Calculated properties

crystal & space group & functional & Ni 3d orbital occupancy per atom & occupied Ni 3d band center relative to the Fermi level [eV] & Cu 3d orbital occupancy per atom & occupied Cu 3d band center relative to the Fermi level [eV] \\
\hline
Cu$_{2}$Ni$_{3}$ & R$\bar{3}$m, #166 & r2SCAN meta-GGA & 8.8 & -2.03 & 9.8 & -3.03 \\